With DFT-PBEsol, we obtain for In2GaBSb2P2 in Pmm2, No. 25 a volume of the conventional unit cell of 190.8 Å³, a number of formula units Z of 1 and a volume per atom of 23.85 Å³.
Calculations on Ti3Co2PdSi3 in Cm with DFT-PBEsol yield a unit-cell volume of 258.9 Å³, a number of atoms in the cell of 18 and a volume per atom of 14.38 Å³.